Within HSE06, cubic magnesium cadmium telluride (Mg₃CdTe₄) (P4̄3m) is found to have a unit cell volume of 273.1 Å³ and a number of formula units Z of 1.

Within GFN1-xTB (tight binding), cubic GeSi₇ (P4̄3m) is found to have a unit-cell volume of 178.3 Å³, a number of formula units Z of 1 and a volume per atom of 22.28 Å³.

cubic Ta₄GeSn₃ (P4̄3m) was studied in HSE06, where its unit-cell volume equals 233.8 Å³ and its number of formula units Z equals 1.

Within r2SCAN, SmPdSb2 (P4/nmm) is found to have a volume of the unit cell (Z = 2) of 193.9 Å³.